## Na4SiO4 in C2/c
r²SCAN results
volume of the unit cell (Z = 4): 461.2 Å³
volume per atom: 12.81 Å³

## NiCu2Ta4 in Cmmm
r²SCAN results
volume of the unit cell (Z = 2): 209.2 Å³

## Nb2B2C in P6_3/mmc
r2SCAN+rVV10 results
volume of the unit cell: 101.4 Å³
number of atoms in the cell: 10

## CdRhMg4 in P4/mmm
GGA-PBEsol results
volume of the unit cell: 111.1 Å³
number of formula units Z: 1

## MoZr2Ge2 in P4/mbm
MACE-MPA-0 (machine-learned potential) results
volume of the unit cell (Z = 2): 180.2 Å³
volume per atom: 18.02 Å³

## NiNb3 in Pm-3n
HISS results
volume of the unit cell (Z = 2): 128.7 Å³
volume per atom: 16.08 Å³

## MgNpO4 in Cmmm
r2SCAN+U results
volume of the unit cell (12 atoms): 148.2 Å³

## NbAlAs2I2 in P2/m
r2SCAN+D3(BJ) results
volume of the unit cell: 158.7 Å³
number of atoms in the cell: 6